First-principles data

Formula  Symmetry  Functional  Re(ε) at 633 nm  Imaginary permittivity ε″ at 633 nm
cubic La2MgSn  Fm-3m, #225  r²SCAN  0.90  20
monoclinic Mg8PtAg2  C2/m, #12  r²SCAN  -17  22
ScPt2  I41/amd  r²SCAN  9.4  24
hexagonal YRh3Ge2  P6/mmm, #191  r²SCAN  -5.9  22
orthorhombic SrNbO3  Imma, #74  r²SCAN  -1.4  0.43
orthorhombic BaRuN3  Cmcm, #63  r²SCAN  -2.7  14
orthorhombic La2Pt5Zn3  Ibam, #72  r²SCAN  0.15  21
tetragonal Y2Pd9Pt  P4/mmm, #123  r²SCAN  -0.11  14
HgGeSe  C2/m  r²SCAN+rVV10  11  9.4
orthorhombic Hf2ZrGe  Cmcm, #63  r²SCAN  -0.48  24
AgCu2SnTe4  I-42m  r²SCAN+rVV10  4.1  5.0
tetragonal Ba2Rh3PtSb4  P-4m2, #115  r²SCAN  -1.3  9.9